First-principles data

r²SCAN+rVV10 run on Cs3CeCu2Cl9 (P-3m1) finished: unit cell volume = 407.9 Å³, number of atoms in the cell = 15, volume per atom = 27.19 Å³
r²SCAN run on SrLaAg2Ge2 (P-3m1, #164) finished: unit cell volume = 149.9 Å³, number of formula units Z = 1, volume per atom = 24.99 Å³
MACE-MPA-0 (machine-learned potential) run on PtCu2 (I4/mmm, #139) (remark: doubtful: it relaxed to a cell whose proportions differ from the given one's by over 8%) finished: unit cell volume (Z = 2) = 80.28 Å³, volume per atom = 13.38 Å³
PBE+D3 run on ZnGa2Te4 (zinc gallium telluride) (C2, #5) finished: unit cell volume = 423.9 Å³, number of formula units Z = 2, volume per atom = 30.28 Å³
vdW-DF2 run on Cs2Hg6S7 (P42nm) finished: unit cell volume (Z = 2) = 948.6 Å³, volume per atom = 31.62 Å³
MACE-MPA-0 (machine-learned potential) run on Zn2Ta3O8 (C2/m, #12) finished: unit cell volume (26 atoms) = 324.5 Å³
r²SCAN run on CeMo2Si2C (P4/mmm) finished: unit cell volume = 95.34 Å³, number of formula units Z = 1
r²SCAN run on Ce6Mg23Sn (Fm-3m, #225) finished: unit cell volume = 3133 Å³, number of formula units Z = 4, volume per atom = 26.11 Å³
r²SCAN+rVV10 run on CuAlTe2 (copper aluminum ditelluride) (I-42d, #122) finished: unit cell volume (16 atoms) = 433.1 Å³
r²SCAN run on In2GaN3 (P-3m1, #164) finished: unit cell volume (Z = 1) = 69.48 Å³, volume per atom = 11.58 Å³
LDA run on NaYS2 (sodium yttrium sulfide) (R-3m, #166) finished: unit cell volume (hexagonal axes, Z = 3) = 254.2 Å³
HSE06 run on LiCl (lithium chloride) (P63/mmc, #194) finished: unit cell volume = 66.69 Å³, number of formula units Z = 2, volume per atom = 16.67 Å³
PBEsol run on HfZr4Ag (P4/mmm, #123) finished: unit cell volume = 126.8 Å³, number of atoms in the cell = 6
rev-vdW-DF2 run on LiAgCl4 (C2/c, #15) finished: unit cell volume = 533.8 Å³, number of formula units Z = 4, volume per atom = 22.24 Å³
r²SCAN run on Hf2Ni2Si3 (C2/m, #12) finished: unit cell volume = 411.0 Å³, number of atoms in the cell = 28
PET-MAD-S 1.6 (machine-learned potential) run on SiC (silicon carbide) (P-6m2, #187) finished: unit cell volume (2 atoms) = 17.31 Å³, volume per atom = 8.654 Å³
PBE run on Fe4Co (R-3m, #166) finished: unit cell volume (hexagonal axes) = 173.3 Å³, number of formula units Z = 3, volume per atom = 11.55 Å³
PET-OMAD-S (machine-learned potential) run on Ti5NbTa2C6 (Amm2, #38) finished: unit cell volume (Z = 2) = 323.6 Å³
r²SCAN run on Cs2NiO2 (I4/mmm, #139) finished: unit cell volume (10 atoms) = 262.9 Å³
PBEsol run on Heusler LiIrGa2 finished: unit cell volume = 217.7 Å³, number of formula units Z = 4
r²SCAN run on BaAlF5 (barium pentafluoroaluminate) (P21, #4) finished: unit cell volume = 185.6 Å³, number of atoms in the cell = 14
r²SCAN+U run on Er2CoPa4O14 (C2/m, #12) finished: unit cell volume = 524.6 Å³, number of formula units Z = 2, volume per atom = 12.49 Å³
r²SCAN+rVV10 run on C6H2O2F4 (P21/c, #14) finished: unit cell volume (Z = 2) = 283.6 Å³
r²SCAN run on K7Nb(SO4)6 (R-3, #148) finished: unit cell volume (hexagonal axes, 114 atoms) = 1863 Å³, volume per atom = 16.34 Å³
r²SCAN run on Sc3CuN (Cmcm) finished: unit cell volume = 326.6 Å³, number of formula units Z = 4, volume per atom = 16.33 Å³
PET-MAD-S 1.6 (machine-learned potential) run on CaAgCuSi2 (I-4m2, #119) finished: unit cell volume (Z = 2) = 176.2 Å³
PET-OMat-S (machine-learned potential) run on Nb3Si5C8 (P3m1, #156) finished: unit cell volume (16 atoms) = 191.8 Å³
PBEsol run on NbCr3Al2C2 (P3m1, #156) finished: unit cell volume = 93.62 Å³, number of atoms in the cell = 8, volume per atom = 11.70 Å³
MACE-MPA-0 (machine-learned potential) run on HfTiO4 (hafnium titanate) (I41md, #109) finished: unit cell volume (24 atoms) = 280.3 Å³
MACE-MPA-0 (machine-learned potential) run on LaNiGe (P4/nmm, #129) finished: unit cell volume = 126.3 Å³, number of formula units Z = 2
PBEsol run on Cd2Zn2STe3 (R3m, #160) finished: unit cell volume (hexagonal axes) = 687.7 Å³, number of formula units Z = 3
CHGNet 0.3.0 (machine-learned potential) run on Zr2N (P42/mnm, #136) finished: unit cell volume (6 atoms) = 98.45 Å³